Task: estimate the DFT-r2SCAN result for intermetallic Mg2Pd2Al (Immm).
Answer: density 5.528 g/cm³, mean nearest-neighbor separation 2.587 Å, lattice parameter a 4.018 Å, b-axis length 5.542 Å, length of lattice vector c 7.782 Å and average Al-site bond length (4 nearest neighbors) 2.463 Å

Task: estimate the DFT-r2SCAN result for the (1 3 1) surface of intermetallic Cu3Zn2Al (Cmmm).
Answer: surface energy σ 1.28 J/m^2

Task: estimate the DFT-HSE06 result for neutral Ar(i) in Li3ClI2 (Imm2) (30-atom cell, from the pure elements).
Answer: energy of formation 1.04 eV

Q: What does DFT-PBEsol give for Bi2O2S (Pnnm)?
A: The V/N is 17.4 A^3/atom.

Q: What does r2SCAN+U give for MgVP2O7 (C2)?
A: The modulus of elasticity in shear is 70.7 GPa, the Young's modulus is 180 GPa, the Poisson ratio (ν) is 0.27, the density is 3.44 g/cm³, the K is 130 GPa and the universal elastic anisotropy (A_U) is 0.81.

Q: What does DFT-r2SCAN give for SrZnSn(PO4)2 (P-1)?
A: The valence-band separation E_v1 − E_v2 is 0.24 eV.

Task: estimate the DFT-HSE06 result for ScInAl2O6 (scandium indium aluminum oxide) (P2/m).
Answer: theoretical band gap E_g 4.96 eV

Q: What does DFT-PBEsol give for Mo substituting for Ge in stannite Cu2CdGeSe4 (I-42m) (1 in 5)?
A: The total spin moment m_s of the cell is 1.926 Bohr magnetons and the highest spin moment of any atom is 1.196 Bohr magnetons.

Q: What does r2SCAN with HSE06 band edges give for Vac(Ti) in TiSi2O6 (C2/c) (in the growth that favours it most) (remark: further charges may be stable)?
A: The E_form at the VBM (q = -4) is 19.67 eV.

Task: estimate the r2SCAN+rVV10 result for monolayer ZnPS3 stacked on monolayer WSi2N4.
Answer: interlayer binding energy 17.30 meV/Å², interlayer distance 3.342 Å and interlayer dipole step 0.074 eV

Task: estimate the r2SCAN+rVV10 result for neutral Vac(Te) in In2SnTe (indium tin telluride) (Cmcm).
Answer: total magnetic moment change ΔM upon vacancy formation 0.00 Bohr magnetons

Task: estimate the DFT-r2SCAN result for intermetallic YPdAuIn (F-43m).
Answer: unscreened Drude plasma energy 5.95 eV, lowest bulk plasmon energy 12.02 eV, negative of the ratio of the real to the imaginary part of the permittivity at 633 nm 1.4, opaque-surface solar absorptance α_sol 30 %, T_lum (film thickness 10 nm) 53 % and absorptive part ε_2 of the interband dielectric function averaged from 800 to 2500 nm 36

Q: What does r2SCAN+rVV10 with HSE06 band edges give for F(S) in Ge2P2S6 (Pc) (site 2a at 0.48 0.45 0.28, in the growth that favours it most) (remark: further charges may be stable)?
A: The formation energy with the Fermi level at midgap is 1.01 eV.

Task: estimate the DFT-PBEsol result for V8Au (I4/mmm).
Answer: lowest zone-center optical phonon frequency (negative if imaginary) 117.4 cm⁻¹

Q: What does HISS give for AuAlSe2 (I-42d) (on the lattice of AgAlSe2)?
A: The theoretical band gap E_g is 1.53 eV.

Q: What does r2SCAN+rVV10 give for C12H13ClN2O4 (P2_1)?
A: The V_zz at the Cl nucleus is 34.3 ×10²¹ V/m², the quadrupole asymmetry parameter for chlorine is 0.08, the magnitude of the Cl quadrupole coupling constant is 67.7 MHz and the highest Cl NQR frequency is 33.9 MHz.

Task: estimate the DFT-r2SCAN result for BiCuTeO6 (P2/c).
Answer: E_hull 175 meV atom⁻¹, cohesion energy 3.69 eV/atom, density 6.59 g/cm³ and E_form (SOC) -0.794 eV/atom

Task: estimate the DFT-r2SCAN result for RbPHS3 (C2/m).
Answer: m* of holes at 4° from the a-axis 0.88 m₀, b-axis hole effective mass 0.92 m₀ and m_h at 4° to the (001) plane normal 10 m₀

Q: What does DFT-PBEsol give for the (110) surface of MnN (I4/m) (15.8 Å film)?
A: The DOS near E_F (about ±0.2 eV) is 0.727 states/eV per atom.

Q: What does r2SCAN+U give for Ba2NiRhO6 (barium nickel rhodium oxide) (Fm-3m)?
A: The V/N is 12.9 A^3/atom.

Q: What does DFT-r2SCAN give for TaNb2W2Mo4 (C2/m)?
A: The V_zz at the Ta nucleus is 8.69 ×10²¹ V/m², the quadrupole asymmetry parameter for tantalum is 0.10, the magnitude of the Ta quadrupole coupling constant is 666 MHz, the highest Ta NQR frequency is 143 MHz, the V_zz at the Nb nucleus is 3.24 ×10²¹ V/m² and the quadrupole asymmetry parameter for niobium is 0.26.

Task: estimate the r2SCAN + spin-orbit coupling result for electrons in the conduction band of Na3Ga(HPO4)(PO4)(OH) (C2/m).
Answer: maximum power factor divided by relaxation time at 300 K 2.9 ×10¹⁰ W/(m K² s), maximum power factor divided by relaxation time at 600 K 8.1 ×10¹⁰ W/(m K² s) and maximum power factor divided by relaxation time at 900 K 15 ×10¹⁰ W/(m K² s)

Task: estimate the r2SCAN+rVV10 result for HfVS2Te2 (P-3m1).
Answer: V/N 23.0 A^3/atom

Task: estimate the DFT-HSE06 result for Co in place of Mo at the interface of MoSi2(110) on Si(111) (1.95×10¹⁴ per cm²) (remark: an idealized interface; the same calculation in r2SCAN failed its lab check).
Answer: electron SBH 0.10 eV and SBH for holes 1.05 eV